Computed values

Na2LiTe3 (space group Cmcm, no. 63) by PBEsol+D3(BJ) => volume of the conventional unit cell (Z = 4) 653.3 Å³
α-FeSO4 (space group Cmcm) by GGA-PBE => volume of the conventional unit cell 288.5 Å³, number of atoms in the cell 24, volume per atom 12.02 Å³
CdSb2S3Br2 (space group P21/m) by r2SCAN+D4 => volume of the unit cell (16 atoms) 429.1 Å³
ordered PbS0.2Te0.8 (space group R3m, no. 160) by MACE-MPA-0 (machine-learned potential) => unit cell volume (hexagonal axes) 1326 Å³, number of atoms in the cell 30
HfTiI8 (space group P2) by SevenNet-l3i5+D3(BJ) (machine-learned potential) => conventional cell volume 375.7 Å³, number of atoms in the cell 10, volume per atom 37.57 Å³
HfZr3O8 (space group P4/mmm, no. 123) by GGA-PBEsol => cell volume 129.2 Å³, number of formula units Z 1
EuZnGeS4 (space group Fddd) by r²SCAN => unit cell volume (224 atoms) 5114 Å³, volume per atom 22.83 Å³
Ba4Se3Te (space group Pmmm, no. 47) by HSE => unit-cell volume 306.7 Å³, number of formula units Z 1
Pd2Au (space group Immm, no. 71) by BLYP => volume of the conventional unit cell 104.7 Å³, number of formula units Z 2
AgCu2Cd2V3O12 (space group I41/a, no. 88) by r²SCAN => unit cell volume (Z = 8) 1891 Å³, volume per atom 11.82 Å³
In2GeS (space group Pmm2) by PET-OMat-S (machine-learned potential) => conventional cell volume (4 atoms) 116.3 Å³
GaAl2P3 (space group C2221, no. 20) by GGA-PBEsol => unit cell volume (24 atoms) 488.5 Å³
Ho3Tl2 (space group P4/mbm, no. 127) by GGA-PBE => unit-cell volume 287.8 Å³, number of formula units Z 2
Sn4CGe3 (space group P-4m2, no. 115) by HSE => cell volume 200.5 Å³, number of atoms in the cell 8
Zn2PBr (space group P3m1, no. 156) by DFT-LDA => cell volume (4 atoms) 88.91 Å³, volume per atom 22.23 Å³
MgSc2Cu (space group P4/mmm, no. 123) by r²SCAN => conventional cell volume (Z = 1) 81.39 Å³
YRu2GeSi (space group Fmm2) by AM05 => volume of the unit cell (Z = 4) 336.7 Å³
Cu6GeWSe8 (space group F-43m, no. 216) by PET-OMAD-S (machine-learned potential) => cell volume (Z = 4) 1348 Å³
Ti2PdAl8 (space group P4/mmm, no. 123) by r²SCAN => unit cell volume (11 atoms) 175.7 Å³
Rb2CN2 (space group C2/m) by PET-OMat-S (machine-learned potential) => volume of the unit cell 215.7 Å³, number of atoms in the cell 10
BeCd3S3Se (space group R3m, no. 160) by GGA-PBEsol => unit cell volume (hexagonal axes) 548.5 Å³, number of formula units Z 3
MgCdSSe (space group Pmc21, no. 26) by r²SCAN => unit cell volume 205.4 Å³, number of formula units Z 2
MoPtS4 (space group P2/m, no. 10) by rev-vdW-DF2 => unit cell volume (Z = 1) 111.4 Å³, volume per atom 18.56 Å³
AlInGa2O6 (space group Cm, no. 8) by GGA-PBEsol => unit-cell volume (20 atoms) 219.8 Å³
B22P3S4 (space group R-3m) by r²SCAN => unit cell volume (hexagonal axes) 1818 Å³, number of formula units Z 6
copper(II) tantalate (space group C2/m, no. 12) by r2SCAN+U => unit-cell volume (18 atoms) 212.0 Å³
tin(IV) sulfide (space group Fd-3m, no. 227) by WC => cell volume V 1111 Å³, number of formula units Z 16
B2 LiMg by r2SCAN+D3(BJ) => volume of the conventional unit cell (Z = 1) 39.18 Å³
Ga2InSb2 (space group P-3m1, no. 164) by PET-OMat-S (machine-learned potential) => unit-cell volume 144.2 Å³, number of atoms in the cell 5
TaNbSi4 (space group Cm, no. 8) by PET-MAD-S 1.6 (machine-learned potential) => unit cell volume 194.9 Å³, number of formula units Z 2
YPd2Ga3 (space group P6/mmm) by r²SCAN => unit cell volume 103.6 Å³, number of formula units Z 1
GaB2N2Sb (space group P3m1, no. 156) by PET-OMAD-S (machine-learned potential) => conventional cell volume (6 atoms) 70.08 Å³